Simulation summary

trigonal HgCd4Se5 [P3m1, No. 156] was studied in r2SCAN+rVV10 shifted to the HSE06 gap, where its refractive index at long wavelengths equals 2.63, its electronic permittivity equals 6.93, its refractive index at 589 nm equals 2.71, its birefringence at long wavelengths equals 0.037, its birefringence at 589 nm equals 0.022 and its onset of direct absorption at 1 per μm equals 0.98 eV.

ScAuZn [P-6m2] was studied in r²SCAN, where its plasma frequency equals 4.67 eV, its rms Fermi velocity equals 5.65 ×10⁵ m/s, its resistivity times mean free path equals 13.4 ×10⁻¹⁶ Ω m², its lowest plasma frequency equals 4.24 eV, its highest plasma frequency equals 5.43 eV and its resistivity times mean free path along best axis equals 9.43 ×10⁻¹⁶ Ω m².

trigonal CdZnS2 [P3m1, No. 156] (-1% biaxial strain in the (0001) plane) was studied in HSE, where its calculated band gap equals 2.3 eV.

Within HSE, tetragonal ZrTi3O8 [P-4m2, No. 115] is found to have a calculated widest gap near the Fermi level of 3.596 eV and a calculated gap between filled and empty levels of 3.596 eV.

an orthorhombic Bi2TiO5(001) slab [Pnma, No. 62] (Bi termination above O and O) was studied in r²SCAN, where its surface energy equals 0.4 J/m2.

orthorhombic Bi2CrSbS6 [Pmn21, No. 31] was studied in r2SCAN+rVV10, where its calculated band gap equals 1.1 eV.

Within HSE, monoclinic CaNpO4 [C2/m, No. 12] is found to have a calculated band gap of 2.4 eV.

Within r2SCAN+SOC, mobile electrons in orthorhombic Ag2GeTe2Se [Cmc21, No. 36] (remark: The undoped crystal's own electrons and holes change the coefficient by 10 μV/K or more up to 10¹⁹ per cm³ at 600 K and up to 10²⁰ at 900 K, and the second set's often at heavier doping and lower temperature too. Those values hang on the gap, and on giving electrons and holes the same relaxation time. r2SCAN usually makes a gap too narrow. HSE06 gives these bands a gap of 0.53 eV) is found to have a highest power factor over relaxation time (with a coefficient of at least 100 microvolt per K, 300 K) of 1.1 ×10¹⁰ W/(m K² s).